Y5Ni15B4 (P4/mmm) by PBE → magnetic moment 0.00 μB per formula unit